compound	symmetry	case	functional	result
rhombohedral tantalum ditelluride	R3m	-	r²SCAN+rVV10+SOC	average DOS within approximately ±0.2 eV of the Fermi level 0.757 states/eV per atom
tetragonal Zn2Au2La	I4/mmm	+0.5% strain applied along the [001] axis	r2SCAN	average DOS within approximately ±0.2 eV of the Fermi level 0.567 states/eV per atom
TaRh3Co3Al	Amm2	+2.25% shear strain between [001] and [010]	r2SCAN	average DOS within approximately ±0.2 eV of the Fermi level 0.805 states/eV per atom; strain energy per atom 2.294 meV atom⁻¹; shear stress σs 2.540 GPa
V4WRu	Cmmm	(100) surface, 6.3 Å film	r2SCAN	average DOS within approximately ±0.2 eV of the Fermi level 1.153 states/eV per atom
ScPdCu	I4mm	-	r2SCAN	average DOS within approximately ±0.2 eV of the Fermi level 0.576 states/eV per atom; mean Fermi speed 4.281 10⁵ m/s; polarization-averaged intraband plasma energy 4.651 eV; in-plane Drude plasma frequency 4.657 eV; intraband plasma frequency ωp (E ∥ c) 4.639 eV; directionally averaged resistivity–mean free path product 11.41 10⁻¹⁶ Ω m²
Tl8Al	I4/mmm	on the lattice of In8Al	PBEsol	average DOS within approximately ±0.2 eV of the Fermi level 0.423 states/eV per atom
delta-AuSn	P63/mmc	-1.5% uniaxial strain along [0001]	TASK	average DOS within approximately ±0.2 eV of the Fermi level 0.289 states/eV per atom; mean Fermi speed 13.12 10⁵ m/s
Ti2BP	P63/mmc	-	revTPSS	average DOS within approximately ±0.2 eV of the Fermi level 0.309 states/eV per atom